Simulation summary

When monoclinic Fe2Te3O12 (space group #14) is calculated with CHGNet 0.3.0 (machine-learned potential) (remark: not the ground state), the unit cell volume is 1091 Å³ and the number of atoms in the cell is 68.
When cubic barium magnesium germanide (BaMgGe) (space group #216) is calculated with DFT (r2SCAN), the unit cell volume is 397.3 Å³, the number of formula units Z is 4 and the volume per atom is 33.11 Å³.
We ran DFT (PBEsol) on hexagonal niobium tin telluride (Nb3SnTe6) (space group #182) and found that its unit cell volume is 564.1 Å³ and its number of formula units Z is 2.
When MnCu2Ag (space group Fm-3m) is calculated with DFT (r2SCAN), the unit cell volume is 221.9 Å³ and the number of formula units Z is 4.
When NaSr2AsO (space group P4/mmm) is calculated with WC, the unit cell volume is 112.2 Å³ and the number of atoms in the cell is 5.
We ran rVV10 on rhombohedral silver sulfide (Ag2S3) (space group #166) and found that its unit cell volume (hexagonal axes, 15 atoms) is 282.0 Å³ and its volume per atom is 18.80 Å³.
When hexagonal lanthanum yttrium silicide (La3YSi8) (space group #191) is calculated with DFT (r2SCAN), the unit cell volume (Z = 1) is 252.8 Å³.
We ran r2SCAN+rVV10 on Tl3PbCl5 (space group P41) and found that its unit cell volume (36 atoms) is 1027 Å³.
We ran r2SCAN+U on double perovskite TaCrCa2O6 and found that its unit cell volume (20 atoms) is 229.6 Å³.
When monoclinic VSc8Si7O28 (space group #8) is calculated with r2SCAN0, the unit cell volume (88 atoms) is 1011 Å³.
When NbVAl2 (space group I4/mmm) is calculated with DFT (r2SCAN), the unit cell volume (8 atoms) is 124.1 Å³.
When monoclinic europium aluminum arsenide (Eu3Al2As4) (space group #15) is calculated with PBE+U, the unit cell volume (Z = 4) is 965.5 Å³.
We ran PET-MAD-S 1.6 (machine-learned potential) on tetragonal BaAl4 intermetallic (space group #139) and found that its unit cell volume is 236.0 Å³ and its number of formula units Z is 2.
When orthorhombic strontium bismuth oxide (Sr2Bi2O5) (space group #62) is calculated with optB88-vdW, the unit cell volume is 686.2 Å³, the number of formula units Z is 4 and the volume per atom is 19.06 Å³.
When tetragonal Ti2Pt3 intermetallic (space group #88) is calculated with DFT (PBE), the unit cell volume is 627.2 Å³ and the number of formula units Z is 8.
When triclinic AlGaIn4P2As4 (space group #1) is calculated with DFT (PBEsol), the unit cell volume is 302.8 Å³ and the number of atoms in the cell is 12.
We ran HISS on tetragonal HfTiZr6Pd4 intermetallic (space group #107) and found that its unit cell volume (24 atoms) is 467.8 Å³.
When chalcopyrite cadmium tin diphosphide is calculated with DFT (r2SCAN), the unit cell volume (Z = 4) is 408.2 Å³.
When Te3SeO8 (space group Ama2) is calculated with rVV10, the unit cell volume is 777.2 Å³ and the number of atoms in the cell is 48.
We ran DFT (r2SCAN) on SnHfSiGeO7 (space group P1) and found that its unit cell volume (11 atoms) is 144.2 Å³.
We ran DFT (r2SCAN) on orthorhombic potassium platinum tantalum telluride (KPtTaTe3) (space group #63) and found that its unit cell volume (24 atoms) is 671.3 Å³.
When monoclinic La4SeS3At4 (space group #8) is calculated with r2SCAN+D3(BJ), the unit cell volume is 890.9 Å³ and the number of formula units Z is 2.
When triclinic Au4S4IBr3 (space group #1) is calculated with optB88-vdW, the unit cell volume (12 atoms) is 320.3 Å³ and the volume per atom is 26.69 Å³.
We ran RPBE on monoclinic Mn2Al3Si3O14H3 (space group #11) and found that its unit cell volume is 485.0 Å³, its number of atoms in the cell is 50 and its volume per atom is 9.700 Å³.
We ran r2SCAN+rVV10 on NiSe2 (space group P-3m1) and found that its unit cell volume (Z = 1) is 54.15 Å³.
We ran DFT (r2SCAN) on monoclinic Zn3GeF8 (space group #8) and found that its unit cell volume (Z = 2) is 366.2 Å³ and its volume per atom is 15.26 Å³.
We ran DFT (PBE) on orthorhombic indium aluminum nitride (InAlN2) (space group #33) and found that its unit cell volume (16 atoms) is 208.8 Å³.
We ran DFT (r2SCAN) on ScMgPdAl (space group F-43m) and found that its unit cell volume (Z = 4) is 272.2 Å³.
We ran r2SCAN+U on orthorhombic magnesium vanadium oxide (MgV4O10) (space group #38) and found that its unit cell volume (30 atoms) is 405.0 Å³.
When cubic barium scandium titanium oxide (Ba2ScTiO6) (space group #225) is calculated with DFT (LDA), the unit cell volume (Z = 4) is 522.4 Å³.
We ran rigid-ion Morse (force field) on ilmenite nickel titanium oxide (space group #148) and found that its unit cell volume (hexagonal axes) is 311.8 Å³ and its number of formula units Z is 6.
When cubic chromium diselenide (space group #205) is calculated with r2SCAN+rVV10, the unit cell volume (Z = 4) is 226.4 Å³.